Simulation summary

Mn$_2$Co (space group No. 69) by PET-OMat-S (machine-learned potential) => cell volume (Z = 4) 135.2 Å³, volume per atom 11.26 Å³
TaNiGa (space group I4mm) by optPBE-vdW => cell volume V (6 atoms) 86.64 Å³, volume per atom 14.44 Å³
MgCdB$_4$C$_4$ (space group No. 10) by PBEsol => volume of the unit cell (10 atoms) 99.09 Å³
Li$_2$MgNi (space group No. 99) by r2SCAN => unit-cell volume (4 atoms) 63.80 Å³
Sr2ZrSnO6 (space group Fm-3m) by rigid-ion Morse (force field) => cell volume V 556.5 Å³, number of formula units Z 4
CaFe$_2$SiP (space group No. 107) by PBEsol => conventional cell volume (Z = 2) 142.1 Å³
Sb$_2$Si$_3$S$_9$ (space group No. 176) by r²SCAN+D3(BJ) => cell volume V (Z = 2) 715.3 Å³
AuCuSn$_2$ (space group No. 44) by SevenNet-0 (machine-learned potential) => cell volume (Z = 8) 690.3 Å³, volume per atom 21.57 Å³
KAlSn$_5$ (space group No. 1) by r²SCAN+rVV10 => conventional cell volume (Z = 1) 227.1 Å³
UNI (space group P4/nmm) by PBEsol => unit-cell volume 138.3 Å³, number of atoms in the cell 6
Sc$_3$In$_2$Se$_6$ (space group No. 12) by SevenNet-0 (machine-learned potential) => conventional cell volume 591.9 Å³, number of atoms in the cell 22
FePO4 (space group C2221) by r²SCAN+U => unit cell volume 371.3 Å³, number of atoms in the cell 24
Mg$_2$Ag$_5$Ga$_3$ (space group No. 123) by r2SCAN => unit cell volume 173.7 Å³, number of formula units Z 1
LiBiHf2O6 (space group P4/mmm) by PBE => volume of the unit cell (Z = 1) 138.6 Å³, volume per atom 13.86 Å³
MnP-type nickel germanide by PBE => cell volume 110.2 Å³, number of atoms in the cell 8
Hf$_3$MoN$_4$ (space group No. 12) by r2SCAN => cell volume V (Z = 2) 178.6 Å³
HfZrTi$_2$O$_8$ (space group No. 6) by PBE => cell volume 133.3 Å³, number of formula units Z 1
double perovskite Sr$_2$ErRuO$_6$ by r2SCAN => cell volume (20 atoms) 270.0 Å³
niobium pentaiodide (space group No. 79) by r²SCAN+rVV10 => unit cell volume (12 atoms) 498.0 Å³
Hf$_3$Nb$_3$Sn$_2$ (space group No. 155) by r2SCAN => unit-cell volume (hexagonal axes) 481.9 Å³, number of formula units Z 3
PrPdHg (space group No. 189) by r2SCAN => unit cell volume 208.4 Å³, number of formula units Z 3
Tb$_2$BC (space group No. 12) by r2SCAN => unit cell volume 309.1 Å³, number of atoms in the cell 16
Mg$_2$Zn$_2$S$_3$Te (space group No. 65) by HSE06 => unit cell volume (16 atoms) 302.8 Å³, volume per atom 18.92 Å³
AlGeLaO₅ (space group C2/c, No. 15) by HSE06 => conventional cell volume (Z = 4) 382.6 Å³